Calculated properties

We ran r2SCAN+rVV10 on the lanthanum aluminum telluride LaAlTe3 (C2/m, #12) and found that its shortest Al–Te distance is 2.58 Å and its shortest La–Te distance is 3.29 Å. We ran DFT-r2SCAN on BaAl4Sb2O12 (I4/m, #87) and found that its bulk modulus divided by modulus of rigidity is 2.37, its speed of longitudinal sound waves is 6.96 km s⁻¹, its sound velocity vT (shear mode) is 3.62 km s⁻¹, its Debye-averaged speed of sound is 4.05 km s⁻¹, its Debye temperature θD is 538 K and its minimal lattice thermal conductivity (k_min) is 1.6 W/mK. When the Y-Ni-Ir compound Y2NiIr3 (R-3m, #166) is calculated with DFT-r2SCAN, the absorptive part of the interband relative permittivity at 0.5 eV is 90, the absorptive part of the interband relative permittivity at 0.75 eV is 69, the absorptive part of the interband relative permittivity at 1 eV is 50, the absorptive part of the interband relative permittivity at 1.25 eV is 41, the absorptive part of the interband relative permittivity at 1.5 eV is 37 and the absorptive part of the interband relative permittivity at 2 eV is 21. When the Cl interstitial in Cu2CdGeTe2Se2 (C2, #5) is calculated with the study of a defect (r2SCAN+rVV10, against HSE06's band edges), the E_f(defect) at EF = (EV + EC)/2 for the most favorable chemical potentials is 2.47 eV and the interstitial formation energy at mid-gap (elemental reference) is 0.82 eV.